Calculated properties

compound; space group; case; experiment; theory; remark; result
gadolinium yttrium oxide Gd5Y11O24; P1, No. 1; -; -; r²SCAN and HSE06; -; highest polar longitudinal optical phonon frequency 619 cm⁻¹
sodium thallium osmium bromide Na2TlOsBr8; P2/m, No. 10; -; -; r²SCAN+rVV10; -; "mean Bader charge on sodium atoms 0.86 e; mean Bader charge on thallium atoms 1.01 e; mean Bader charge on osmium atoms 1.01 e; mean Bader charge on bromine atoms -0.47 e"
glassy 78.1SiO2-17.7ZrO2-4.2B2O3 (mol%); -; -; -; r²SCAN+rVV10; "a learned potential made the glass; the cells have voids"; "Cahill-Pohl minimum thermal conductivity at room temperature 0.95 W/m·K; Cahill–Pohl κ_min(T → ∞) 1.1 W/m·K; P-wave velocity V_P 5.26 km/s; transverse sound velocity 3.11 km/s"
lanthanum scandium rhodium oxide La2ScRhO6; P21/c, No. 14; (10-1) surface, outermost layer 2 O, subsurface O, from the bulk band edges; -; DFT-r2SCAN; -; valence band maximum below the vacuum level 4.5 eV
calcium platinum arsenide CaPtAs; I41md, No. 109; -; -; DFT-r2SCAN; -; "λ at the reflectance dip 600 nm; reflectance R(λ_dip) 38 %"
Sr3Y3ScTe8; R-3m; -; -; r²SCAN+rVV10; -; "mean Bader charge on strontium atoms 1.43 e; mean Bader charge on yttrium atoms 1.78 e; mean Bader charge on scandium atoms 1.67 e; mean Bader charge on tellurium atoms -1.41 e"
CuAu-type copper indium diselenide; -; -; CuInSe2 (I-42d): formation enthalpy -200 kJ/mol, or -0.52 eV/atom; DFT (LDA); doubtful: it includes the strain energy of another functional's geometry; E_form -0.4 eV atom⁻¹
intermetallic Rh5AgIn4; P4/mmm, No. 123; -; -; MACE-MPA-0 (machine-learned potential); -; E_form -0.3 eV atom⁻¹